When Mo3V4 (R-3m) is calculated with MACE-MPA-0 (machine-learned potential), the elastic modulus C44 is 101.2 GPa, the ν (Hill average) is 0.382, the polycrystalline longitudinal elastic wave velocity vl is 6.524 km/s, the transverse elastic wave velocity in the polycrystal is 2.850 km/s and the Debye temperature ΘD from the average sound velocity is 393.5 K.